Simulation summary

crystal  space group  theory  result
Ag2Ba  P6/mmm, No. 191  PBEsol+D3(BJ)  unit cell volume 78.67 Å³; number of atoms in the cell 3; volume per atom 26.22 Å³
NbZr2SrN5  P2_1/c, No. 14  DFT (r2SCAN)  cell volume 474.8 Å³; number of formula units Z 4
YKTe2  R-3m, No. 166  r²SCAN+rVV10  conventional cell volume (hexagonal axes, 12 atoms) 420.6 Å³
Fe2ScSi2  I4/mmm, No. 139  DFT (r2SCAN)  unit cell volume 143.7 Å³; number of atoms in the cell 10
SnPb2GeCl8  P2/m, No. 10  PET-OMat-S (machine-learned potential)  volume of the unit cell (12 atoms) 332.8 Å³; volume per atom 27.73 Å³
lanthanum(III) iodide (LaI3)  P6_3/m, No. 176  DFT-PBE  volume of the unit cell 331.7 Å³; number of formula units Z 2
rock-salt sodium bromide  -  revTPSS  unit cell volume (8 atoms) 215.1 Å³; volume per atom 26.89 Å³
Ag4Cu3  I4/mmm, No. 139  DFT (r2SCAN)  unit cell volume (Z = 2) 207.1 Å³
Mg2LaCuP3  P63/mmc  hybrid DFT (HSE06)  conventional cell volume 311.3 Å³; number of atoms in the cell 14; volume per atom 22.23 Å³
Co2GeSe  Pmn2_1, No. 31  r²SCAN+rVV10  unit cell volume (Z = 2) 108.6 Å³
beryllium monosulfide (BeS)  P4_2/mnm, No. 136  hybrid DFT (HSE06)  unit cell volume (Z = 4) 119.6 Å³
TiNbAlC  P-3m1  DFT (r2SCAN)  unit cell volume (16 atoms) 227.0 Å³